Calculated properties

crystal & symmetry & case & theory & remark & result \\
\hline
Zn4InAs3 & R-3m & electrons & r2SCAN + spin-orbit coupling & The undoped crystal's own electrons and holes change the coefficient by 10 μV/K or more up to 10²¹ per cm³ at 300 K, up to 10²¹ at 600 K and up to 10²¹ at 900 K, and the second set's often at heavier doping and lower temperature too. Those values hang on the overlap, and on giving electrons and holes the same relaxation time. r2SCAN can close a real gap. HSE06 gives these bands no gap & maximum PF/τ at 300 K 1.4 ×10¹⁰ W/(m K² s); maximum PF/τ at 600 K 5.9 ×10¹⁰ W/(m K² s); maximum PF/τ at 900 K 13 ×10¹⁰ W/(m K² s) \\
Ba2GaSnP & P21/m & holes & r2SCAN + spin-orbit coupling & The undoped crystal's own electrons and holes change the coefficient by 10 μV/K or more up to 10¹⁹ per cm³ at 300 K, up to 10²⁰ at 600 K and up to 10²⁰ at 900 K, and the second set's often at heavier doping and lower temperature too. Those values hang on the gap, and on giving electrons and holes the same relaxation time. r2SCAN usually makes a gap too narrow. HSE06 gives these bands a gap of 0.25 eV & largest ratio of power factor to scattering time at 300 K with a thermopower of at least 100 μV/K in magnitude 5.2 ×10¹⁰ W/(m K² s); largest ratio of power factor to scattering time at 600 K with a thermopower of at least 100 μV/K in magnitude 12 ×10¹⁰ W/(m K² s) \\
Sr(BH$_{4}$)$_{2}$ & Pbcn & mobile electrons & HSE06 + spin-orbit coupling & - & largest ratio of power factor to scattering time at 300 K with a thermopower of at least 100 μV/K in magnitude 9.5 ×10¹⁰ W/(m K² s) \\
Ca$_{2}$(Se$_{2}$O$_{5}$)(SeO$_{3}$) & P-1 & mobile electrons & HSE06 + spin-orbit coupling & - & maximum PF/τ at 300 K 10 ×10¹⁰ W/(m K² s); maximum PF/τ at 600 K 16 ×10¹⁰ W/(m K² s); maximum PF/τ at 900 K 15 ×10¹⁰ W/(m K² s) \\
Bi2MgS4 & C2/m & electrons & r2SCAN + spin-orbit coupling & - & maximum PF/τ at 300 K 9.3 ×10¹⁰ W/(m K² s); maximum PF/τ at 600 K 13 ×10¹⁰ W/(m K² s); maximum PF/τ at 900 K 16 ×10¹⁰ W/(m K² s) \\
SnTaO$_{3}$ & C2 & mobile electrons & HSE06 + spin-orbit coupling & - & maximum PF/τ at 300 K 6.3 ×10¹⁰ W/(m K² s); maximum PF/τ at 600 K 11 ×10¹⁰ W/(m K² s); maximum PF/τ at 900 K 14 ×10¹⁰ W/(m K² s) \\
Ba$_{2}$Ca$_{2}$Sb$_{2}$O & I4/mmm & free holes & HSE06 + spin-orbit coupling & - & maximum PF/τ at 300 K 3.9 ×10¹⁰ W/(m K² s); maximum PF/τ at 600 K 9.1 ×10¹⁰ W/(m K² s); maximum PF/τ at 900 K 15 ×10¹⁰ W/(m K² s) \\
Ag$_{2}$BeSnS$_{4}$ & I-4 & mobile electrons & r2SCAN + spin-orbit coupling & - & largest ratio of power factor to scattering time at 600 K with a thermopower of at least 100 μV/K in magnitude 4.9 ×10¹⁰ W/(m K² s); largest ratio of power factor to scattering time at 900 K with a thermopower of at least 100 μV/K in magnitude 10 ×10¹⁰ W/(m K² s) \\
MgBe$_{2}$As$_{2}$ & P-3m1 & free holes & HSE06 + spin-orbit coupling & - & maximum PF/τ at 300 K 4.6 ×10¹⁰ W/(m K² s); maximum PF/τ at 600 K 17 ×10¹⁰ W/(m K² s); maximum PF/τ at 900 K 36 ×10¹⁰ W/(m K² s) \\
TlAlF4 & C2/c & electrons & r2SCAN + spin-orbit coupling & - & maximum PF/τ at 300 K 15 ×10¹⁰ W/(m K² s); maximum PF/τ at 600 K 36 ×10¹⁰ W/(m K² s); maximum PF/τ at 900 K 61 ×10¹⁰ W/(m K² s) \\
BeSe & P4$_{2}$/mnm & mobile electrons & HSE06 + spin-orbit coupling & - & maximum PF/τ at 300 K 5.5 ×10¹⁰ W/(m K² s); maximum PF/τ at 600 K 20 ×10¹⁰ W/(m K² s); maximum PF/τ at 900 K 44 ×10¹⁰ W/(m K² s) \\
AgCu$_{2}$TaS$_{4}$ & P-42m & mobile electrons & HSE06 + spin-orbit coupling & - & largest ratio of power factor to scattering time at 300 K with a thermopower of at least 100 μV/K in magnitude 11 ×10¹⁰ W/(m K² s) \\
CaB$_{2}$C$_{2}$ & I4/mcm & free holes & HSE06 + spin-orbit coupling & - & largest ratio of power factor to scattering time at 300 K with a thermopower of at least 100 μV/K in magnitude 20 ×10¹⁰ W/(m K² s) \\
LaHBr$_{2}$ & P6$_{3}$/mmc & free holes & r2SCAN + spin-orbit coupling & - & maximum PF/τ at 600 K 23 ×10¹⁰ W/(m K² s); maximum PF/τ at 900 K 25 ×10¹⁰ W/(m K² s) \\
KSb(PO$_{4}$)$_{2}$ & R-3 & free holes & r2SCAN + spin-orbit coupling & - & maximum PF/τ at 300 K 17 ×10¹⁰ W/(m K² s); maximum PF/τ at 600 K 22 ×10¹⁰ W/(m K² s); maximum PF/τ at 900 K 20 ×10¹⁰ W/(m K² s) \\
KH$_{4}$F$_{5}$ & I4$_{1}$/a & mobile electrons & HSE06 + spin-orbit coupling & - & maximum PF/τ at 300 K 3.3 ×10¹⁰ W/(m K² s); maximum PF/τ at 600 K 9.4 ×10¹⁰ W/(m K² s); maximum PF/τ at 900 K 17 ×10¹⁰ W/(m K² s) \\
AgTaF$_{6}$ & P-31c & mobile electrons & HSE06 + spin-orbit coupling & The electrons are so heavy that they may hop rather than move in bands, which the calculation assumes & maximum PF/τ at 300 K 7.3 ×10¹⁰ W/(m K² s); maximum PF/τ at 600 K 7.2 ×10¹⁰ W/(m K² s); maximum PF/τ at 900 K 5.9 ×10¹⁰ W/(m K² s) \\
SrBi$_{2}$Ta$_{2}$O$_{9}$ & Aea2 & mobile electrons & r2SCAN + spin-orbit coupling & - & largest ratio of power factor to scattering time at 300 K with a thermopower of at least 100 μV/K in magnitude 5.3 ×10¹⁰ W/(m K² s) \\
Ba2InO3Cl & P4/nmm & holes & HSE06 + spin-orbit coupling & - & maximum PF/τ at 300 K 7.7 ×10¹⁰ W/(m K² s); maximum PF/τ at 600 K 14 ×10¹⁰ W/(m K² s); maximum PF/τ at 900 K 21 ×10¹⁰ W/(m K² s) \\
BaSe$_{2}$S & P-42$_{1}$m & mobile electrons & r2SCAN + spin-orbit coupling & - & maximum PF/τ at 300 K 6.4 ×10¹⁰ W/(m K² s); maximum PF/τ at 600 K 21 ×10¹⁰ W/(m K² s); maximum PF/τ at 900 K 38 ×10¹⁰ W/(m K² s) \\
SnHgCu$_{2}$Te$_{2}$S$_{2}$ & C2 & free carriers (electrons) & r2SCAN + spin-orbit coupling & The undoped crystal's own electrons and holes change the coefficient by 10 μV/K or more up to 10¹⁸ per cm³ at 300 K, up to 10¹⁹ at 600 K and up to 10²⁰ at 900 K, and the second set's often at heavier doping and lower temperature too. Those values hang on the gap, and on giving electrons and holes the same relaxation time. r2SCAN usually makes a gap too narrow. HSE06 gives these bands a gap of 0.51 eV & largest ratio of power factor to scattering time at 300 K with a thermopower of at least 100 μV/K in magnitude 3.1 ×10¹⁰ W/(m K² s); largest ratio of power factor to scattering time at 600 K with a thermopower of at least 100 μV/K in magnitude 12 ×10¹⁰ W/(m K² s) \\
anatase TiO$_{2}$ & - & free holes & HSE06 + spin-orbit coupling & - & maximum PF/τ at 300 K 21 ×10¹⁰ W/(m K² s); maximum PF/τ at 600 K 57 ×10¹⁰ W/(m K² s); maximum PF/τ at 900 K 84 ×10¹⁰ W/(m K² s) \\
Cs4PbCl6 & R-3c & electrons & HSE06 + spin-orbit coupling & The electrons are so heavy that they may hop rather than move in bands, which the calculation assumes & maximum PF/τ at 300 K 3.0 ×10¹⁰ W/(m K² s); maximum PF/τ at 600 K 2.1 ×10¹⁰ W/(m K² s); maximum PF/τ at 900 K 1.5 ×10¹⁰ W/(m K² s) \\
Ag$_{2}$GaBS$_{4}$ & I-4 & free holes & r2SCAN + spin-orbit coupling & - & maximum PF/τ at 300 K 20 ×10¹⁰ W/(m K² s); maximum PF/τ at 600 K 48 ×10¹⁰ W/(m K² s); maximum PF/τ at 900 K 60 ×10¹⁰ W/(m K² s) \\
AlGeSe & R-3m & free holes & HSE06 + spin-orbit coupling & - & maximum PF/τ at 300 K 4.4 ×10¹⁰ W/(m K² s); maximum PF/τ at 600 K 12 ×10¹⁰ W/(m K² s); maximum PF/τ at 900 K 21 ×10¹⁰ W/(m K² s) \\
Ag$_{5}$(PO$_{4}$)F$_{2}$ & Amm2 & free holes & r2SCAN + spin-orbit coupling & The undoped crystal's own electrons and holes change the coefficient by 10 μV/K or more up to 10¹⁸ per cm³ at 300 K, up to 10¹⁹ at 600 K and up to 10²⁰ at 900 K, and the second set's often at heavier doping and lower temperature too. Those values, of which some even have their sign reversed, hang on the gap, and on giving electrons and holes the same relaxation time. r2SCAN usually makes a gap too narrow. HSE06 gives these bands a gap of 1.47 eV & maximum PF/τ at 300 K 16 ×10¹⁰ W/(m K² s); maximum PF/τ at 600 K 30 ×10¹⁰ W/(m K² s); maximum PF/τ at 900 K 36 ×10¹⁰ W/(m K² s) \\
CuBe2GaS4 & I-42m & electrons & r2SCAN + spin-orbit coupling & - & maximum PF/τ at 300 K 9.8 ×10¹⁰ W/(m K² s); maximum PF/τ at 600 K 34 ×10¹⁰ W/(m K² s); maximum PF/τ at 900 K 64 ×10¹⁰ W/(m K² s) \\
MgZnS$_{2}$ & Pmn2$_{1}$ & mobile electrons & HSE06 + spin-orbit coupling & - & maximum PF/τ at 300 K 2.0 ×10¹⁰ W/(m K² s); maximum PF/τ at 600 K 5.5 ×10¹⁰ W/(m K² s); maximum PF/τ at 900 K 9.8 ×10¹⁰ W/(m K² s) \\
Cd2TeS & I-42d & electrons & r2SCAN + spin-orbit coupling & - & maximum PF/τ at 300 K 1.3 ×10¹⁰ W/(m K² s); maximum PF/τ at 600 K 3.7 ×10¹⁰ W/(m K² s); maximum PF/τ at 900 K 6.6 ×10¹⁰ W/(m K² s) \\
half-Heusler LiZnAs & - & free holes & r2SCAN + spin-orbit coupling & - & largest ratio of power factor to scattering time at 300 K with a thermopower of at least 100 μV/K in magnitude 7.3 ×10¹⁰ W/(m K² s); largest ratio of power factor to scattering time at 600 K with a thermopower of at least 100 μV/K in magnitude 30 ×10¹⁰ W/(m K² s) \\
cubic perovskite SrGeO$_{3}$ & - & mobile electrons & HSE06 + spin-orbit coupling & - & maximum PF/τ at 300 K 1.8 ×10¹⁰ W/(m K² s); maximum PF/τ at 600 K 5.1 ×10¹⁰ W/(m K² s); maximum PF/τ at 900 K 9.3 ×10¹⁰ W/(m K² s) \\
Al$_{2}$GeO$_{4}$ & Ama2 & free holes & HSE06 + spin-orbit coupling & - & maximum PF/τ at 300 K 11 ×10¹⁰ W/(m K² s); maximum PF/τ at 600 K 18 ×10¹⁰ W/(m K² s); maximum PF/τ at 900 K 21 ×10¹⁰ W/(m K² s) \\